Simulation summary

Task: estimate the EOM-CCSD result for Na3SF in Pnma, no. 62.
Answer: mean photon energy of the F-centre absorption band by equation-of-motion CCSD 3.90 eV, lowest F-center absorption energy (EOM-CCSD) 3.613 eV and F-centre absorption band splitting by equation-of-motion CCSD 0.61 eV